First-principles data

* Al3 La2 Zn1 in R3̄m: r²SCAN cell volume (hexagonal axes, Z = 3) 394.9 Å³
* RuCoTi2Si8 in P2/m: GGA-PBE cell volume (Z = 1) 183.0 Å³
* Cl4 S2 Sn1 Zn2 in P4₂/nmc: r2SCAN+rVV10 cell volume (18 atoms) 440.8 Å³
* Li2 Ni2 Si1 in I4₁/amd: r²SCAN cell volume (Z = 4) 254.2 Å³
* Ba3SrTa2Se9 in P-3m1: GGA-PBEsol cell volume 454.2 Å³, number of formula units Z 1, volume per atom 30.28 Å³
* ZnTiCl6 in Fm-3m: PET-MAD-S 1.6 (machine-learned potential) cell volume 874.3 Å³, number of atoms in the cell 32
* LaCoAl in P4/nmm: r²SCAN cell volume 124.1 Å³, number of formula units Z 2, volume per atom 20.69 Å³
* NiCuAl6 in P-6m2: GGA-PBE cell volume (Z = 1) 122.4 Å³